Calculated properties

TiHfO4 (space group P-4m2) by MACE-MPA-0+D3(BJ) (machine-learned potential) -> cell volume V 62.61 Å³, number of atoms in the cell 6
WMoHg2O8 (space group C2) by CHGNet 0.3.0 (machine-learned potential) -> unit cell volume 351.5 Å³, number of atoms in the cell 24, volume per atom 14.65 Å³
PmAg2PuO6 (space group R-3) by r²SCAN -> unit-cell volume (hexagonal axes, Z = 3) 432.6 Å³, volume per atom 14.42 Å³
AlLiSiO4 (space group I-4) by r²SCAN -> cell volume 161.1 Å³, number of formula units Z 2